tetragonal YTeSe₂O [P4/nmm, No. 129]
functional: HSE06
calculated bandgap: 0.0 eV

Aurivillius-phase PbBi₂Nb₂O₉ [Cmc2₁, No. 36]
functional: DD-r²SCANH with spin-orbit coupling
calculated bandgap: 3.7 eV
experimental value: optical gap 2.88 eV

tetragonal Pb₆CdSe₇ [I4/mmm, No. 139], (110)-plane biaxial strain: +1%, cell clamped out of plane
functional: GW (G0W0@r²SCAN)
remark: doubtful: the step to a band edge, which was taken from another method's bands, may not hold here
calculated bandgap: 1.0 eV

monoclinic Fe₃Co₂Ni₇ [C2, No. 5], under biaxial strain of +1% in the (001) plane
functional: HSE06
calculated bandgap: 0.0 eV

cubic Ti₃Cu₂O [P4₁32, No. 213]
functional: r²SCAN+rVV10
calculated bandgap: 0.0 eV

monoclinic CuAg₂N [C2/m, No. 12]
functional: HSE06
calculated bandgap: 0.0 eV

rhombohedral Au₂Bi₃Sb [R3̄, No. 148]
functional: r²SCAN+rVV10
calculated bandgap: 0.0 eV

tetragonal NaBCl₄ [I4̄2m, No. 121]
functional: HSE06
calculated bandgap: 6.8 eV

rhombohedral Ba₃ScRhO₆ [R3̄c, No. 167]
functional: GW (G0W0@r²SCAN)
calculated bandgap: 4.0 eV

KLaO2 [R-3m]
functional: r2SCAN
calculated bandgap: 4.2 eV

anosovite-type Ta₃N₅, geometry optimized with r2SCAN
functional: QSGW
calculated bandgap: 2.7 eV

LiAc4AuO8 [Cmmm]
functional: HSE06
calculated bandgap: 3.0 eV

orthorhombic Sr₂MgCdAl₈ [Immm, No. 71]
functional: HISS
calculated bandgap: 0.0 eV

Ba3AsP [P21/c]
functional: r²SCAN+rVV10
calculated bandgap: 0.7 eV

rhombohedral Tl₄Ce₃S₈ [R3̄m, No. 166]
functional: HSE06
calculated bandgap: 0.9 eV

laitakarite (Bi4Se3) [R-3m], +2% biaxial strain in the (10-10) plane
functional: optB88-vdW
calculated bandgap: 0.0 eV

monoclinic Sn₄Si₇C [Pm, No. 6]
functional: SCAN
calculated bandgap: 0.0 eV

tetragonal Dy₁₁In₆Si₄ [I4/mmm, No. 139]
functional: r2SCAN
remark: 4f levels left out
calculated bandgap: 0.0 eV

HfZrO4 [Cmmm]
functional: WC
calculated bandgap: 3.7 eV

Ba2AgHfS5 [Cmc21]
functional: HSE06
calculated bandgap: 0.0 eV

orthorhombic SiO₂ [Pna2₁, No. 33]
functional: r2SCAN
calculated bandgap: 6.5 eV
experimental value: SiO2 (phase not stated): band gap 9.0 eV (300 K)

orthorhombic Rh₃Pd₃Zn₃In₂Ga [Cmm2, No. 35]
functional: HSE06
calculated bandgap: 0.0 eV

orthorhombic ordered AlP₀.₇₅As₀.₂₅ [Amm2, No. 38], (010)-plane biaxial strain: -4.5%, cell clamped out of plane
functional: HSE06
calculated bandgap: 1.5 eV

orthorhombic C₂N₂Te₃ [Pnma, No. 62], external pressure of 1 GPa
functional: GW (G0W0@r²SCAN)
calculated bandgap: 2.9 eV